(01-1) AlF7Mg2 surface in P-1 by r²SCAN → γ_surf 0.6 J/m²
(112) Al4SiW2 surface in P2/m by r²SCAN → γ_surf 1.9 J/m²
Ti3SbN in Cmcm, (010) surface by r²SCAN → γ_surf 1.3 J/m²
(101) B12Ge3Sn surface in Ima2 by r²SCAN (remark: may be polar) → γ_surf 2.1 J/m²
(001) BiCuMg30O32 surface in P4/mmm by r²SCAN → γ_surf 0.8 J/m²
(001) CuFe3Pt4 surface in P4/mmm by r²SCAN → γ_surf 2.1 J/m²
(11-20) AsNaSr surface in P-62m by r²SCAN (remark: may be polar) → γ_surf 0.7 J/m²
(001) MnO5Se2 surface in C2/c, d_slab = 10.2 Å by r²SCAN+rVV10 (remark: doubtful: it includes the strain energy of another functional's geometry) → γ_surf 0.4 J/m²